Computed values

Crystal	Space group	System	Method	Remark	Result
NiAs-type RhTe	-	-	PBEsol + spin-orbit coupling	-	resistivity at 300 K 24 μΩ cm
LuFe6Sn6	P6/mmm	-	r2SCAN	-	shear modulus 65 GPa; Young's modulus 161 GPa
ScCoIr2B2	Cccm	-	HSE03	doubtful: the cell and its end members may not have kept one structure	energy of mixing from ScIr3B2 and ScCo3B2 in the P6/mmm structure -4.597 meV/atom
Al3PBi2	P3m1	-	SevenNet-l3i5 (machine-learned potential)	-	lowest optical phonon at the zone centre (negative if imaginary) 22.52 cm⁻¹
LuAg40Sb7S32	Cm	-	r2SCANh	-	formation energy -0.3 eV/atom
Hg3GeS2F6	P-3m1	-	r2SCAN+rVV10	-	energy above hull 55 meV/atom; cohesive energy 3.16 eV/atom; density 6.62 g/cm³; formation energy with spin-orbit coupling -1.681 eV/atom
ZnMnIn4S8	Cm	-	r2SCAN+rVV10	-	fastest magnon speed 2.4 km/s
Cs3Tl2I3Br2	I4/mmm	-	r2SCAN+rVV10	-	electron density of states mass 0.49 m_e; effective density of conduction states at 300 K 8.6e+18 per cm³; distance to the next conduction band 0.29 eV; hole mass 2.9 m_e; hole density of states mass 5.6 m_e; effective density of valence states at 300 K 3.3e+20 per cm³
NaY3Si4	Pmmn	-	r2SCAN	-	mean surface energy of the equilibrium shape 0.54 J/m²; share of the equilibrium shape on its main form of face 64 %; flatness of the equilibrium shape 3.38; elongation of the equilibrium shape 1.26; sphericity of the equilibrium shape 0.68; formation energy of a 5 nm particle -0.552 eV per atom
LaAuTe2	P-421m	-	r2SCAN+rVV10	-	calculated band gap 0.6 eV
Yb2AlSi2	P4/mbm	-	r2SCAN	-	rms displacement along one axis at 0 K (Yb) 0.033 Å; rms displacement along one axis at 0 K (Al) 0.057 Å; rms displacement along one axis at 0 K (Si) 0.050 Å
SrS3	Pc	-	r2SCAN	-	volume 25 Å³/atom
MnAl (001) with a CrB4 (101) overlayer	-	-	r2SCAN+rVV10	-	work of separation 3.86 J/m²; shortest distance across 2.12 Å; contact potential 1.48 eV
La2Bi2O7	Fd-3m	-	r2SCAN	-	density 7.70 g/cm³
Na2AgCuTe2	P-6m2	-	PBEsol	-	bulk modulus 33 GPa
Mg2Ni3Rh	R-3m	-	r2SCAN	-	width of hyperbolic range 0.00 eV; mean interband ε2 from 800 to 2500 nm 49
RbYS4	P4/nbm	-	r2SCAN	-	rms displacement along one axis at 298 K (Rb) 0.143 Å; rms displacement along one axis at 298 K (Y) 0.092 Å; rms displacement along one axis at 298 K (S) 0.102 Å
Sc3RhInAl2Ge2	Amm2	-	r2SCAN	-	absorption of a small sphere in water (400 to 700 nm) 10 μm²/μm³; absorption of a small sphere in water (700 to 1350 nm) 3.9 μm²/μm³
Sr3CaO4	Pm-3m	n-type conduction	HSE06 + spin-orbit coupling	-	highest power factor over relaxation time (300 K) 11 ×10¹⁰ W/(m K² s); highest power factor over relaxation time (600 K) 30 ×10¹⁰ W/(m K² s); highest power factor over relaxation time (900 K) 55 ×10¹⁰ W/(m K² s)
Y5Ru2O12(11-2)	C2/m	O-terminated, with RuO4 beneath, from the bulk band edges	r2SCAN	-	surface electron affinity 4.4 eV
Si57C43 glass (at.%, density 2.564 g/cm³)	-	-	r2SCAN	a learned potential made the glass	static dielectric constant 13.1
Mg2NiZn2	Ibam	-	r2SCAN	-	states at the Fermi level 0.28 per eV per atom
dhcp Pr	P63/mmc	-	r2SCAN	-	formation energy 0.0 eV/atom
CsAlC2O6	R-3	-	SevenNet-0 (machine-learned potential)	-	elastic constant C44 11.99 GPa; Poisson's ratio (Hill average) 0.260; longitudinal speed of sound in a polycrystal 4.930 km/s; transverse speed of sound in a polycrystal 2.807 km/s; elastic Debye temperature 386.9 K